At the MACE-MPA-0 (machine-learned potential) level, BaPbCu2Te4 (Imma) shows a cell volume (Z = 4) of 993.8 Å³.

According to DFT (r2SCAN), rhombohedral Sc₂CoAlO₆ (R3) has a cell volume (hexagonal axes, Z = 3) of 293.7 Å³.

According to MACE-MPA-0 (machine-learned potential), Sr2CoH5 (I4mm) has a cell volume (16 atoms) of 205.3 Å³ and a volume per atom of 12.83 Å³.

According to DFT (r2SCAN), rhombohedral Ni₃SiH (R-3c) has a cell volume (hexagonal axes) of 265.5 Å³, a number of atoms in the cell of 30 and a volume per atom of 8.850 Å³.

At the DFT (r2SCAN) level, orthorhombic ordered Ta₀.₂₅Nb₀.₇₅P (Pmm2) shows a cell volume (8 atoms) of 127.2 Å³.

At the r²SCAN+rVV10 level, tetragonal KLi₂SbTe₄ (I-42m) shows a cell volume (16 atoms) of 537.4 Å³.

At the DFT (PBEsol) level, Li2CuPS4 (I-4) shows a cell volume of 292.0 Å³ and a number of formula units Z of 2.

According to MACE-MPA-0 (machine-learned potential), tetragonal Ti₆ZnSn (P4/mmm) has a cell volume of 273.5 Å³ and a number of formula units Z of 2.

According to DFT (PBEsol), rhombohedral Sr₄MgIn₃ (R-3m) has a cell volume (hexagonal axes, 24 atoms) of 780.9 Å³ and a volume per atom of 32.54 Å³.

At the DFT (PBEsol) level, TiRuAl4 (Amm2) shows a cell volume of 177.0 Å³ and a number of formula units Z of 2.

At the DFT (r2SCAN) level, orthorhombic NbNi₆Sb (Pmm2) shows a cell volume of 98.08 Å³, a number of atoms in the cell of 8 and a volume per atom of 12.26 Å³.

At the rSCAN level, wurtzite magnesium selenide (P6₃mc) shows a cell volume (4 atoms) of 105.1 Å³.

At the DFT (LDA) level, fcc zirconium shows a cell volume of 86.80 Å³ and a number of atoms in the cell of 4.

At the DFT (PBE) level, hexagonal Ho₅Co₁₈Ni₃B₄ (P6/mmm) shows a cell volume of 375.9 Å³ and a number of atoms in the cell of 30.

According to DFT (r2SCAN), monoclinic K₃HP₂O₆F₂ (Cc) has a cell volume of 782.9 Å³ and a number of atoms in the cell of 56.

At the r²SCAN+rVV10 level, tetragonal BaTiO3 (P4mm) shows a cell volume of 64.00 Å³ and a number of atoms in the cell of 5.